First-principles data

compound, symmetry, case, theory, remark, result
B2 Ni1 W2, "Immm, No. 71", -, r2SCAN with spin–orbit coupling, "The undoped crystal's own electrons and holes change the coefficient by 10 μV/K or more up to 10²¹ per cm³ at 300 K, up to 10²¹ at 600 K and up to 10²¹ at 900 K, and the second set's often at heavier doping and lower temperature too. Those values hang on the overlap, and on giving electrons and holes the same relaxation time. r2SCAN can close a real gap. HSE06 gives these bands no gap", "σc/τ (undoped, 300 K) 94 ×10¹⁸ per Ω m s; σc/τ (undoped, 600 K) 110 ×10¹⁸ per Ω m s; σc/τ (undoped, 900 K) 120 ×10¹⁸ per Ω m s"
Ba3 Gd1 In1 S6, "R-3c, No. 167", -, r2SCAN+rVV10, -, In–S nearest-neighbor distance 2.63 Å; Gd–S nearest-neighbor distance 2.79 Å; Ba–S nearest-neighbor distance 3.16 Å
S1 Se1 Si1, "P2_1/c, No. 14", "H(i), in the growth that favours it most", r2SCAN+rVV10 with HSE06 band edges, -, defect formation energy with EF halfway between the VBM and CBM 1.89 eV
Au8 In2 Si1, "Cm, No. 8", -, r²SCAN, -, Au–Si nearest-neighbor distance 2.39 Å; Au–In nearest-neighbor distance 2.80 Å